Simulation summary

Compound	Symmetry	Theory	Volume of the unit cell [Å³]	Number of atoms in the cell
RbCaRhF6	F-43m	HSE	521.6	36